DFT results

| Formula | Space group | System | Functional | Result |
|---|---|---|---|---|
| orthorhombic LiYbInPb | #47 | non-spin-polarized | r2SCAN | density 8.43 g/cm³; cohesive energy 2.68 eV/atom; states at Fermi level 0.36 per eV per atom |
| tetragonal SrSnN2 | #122 | - | PBE | density 5.56 g/cm³; energy above competing phases 59 meV/atom; cohesive energy 4.15 eV/atom |